First-principles data

ZnAl2SiAs4 in P2221 by HSE06 → magnetic moment 0.00 μB per formula unit
MoO3 in P-62m by r2SCAN+rVV10 → magnetic moment 0.00 μB per formula unit
chromic fluoride in Pm3̄m by r2SCAN+U → magnetic moment 0.00 μB per formula unit
PdLi₂H₃ in Cmcm by r2SCAN → magnetic moment 0.00 μB per formula unit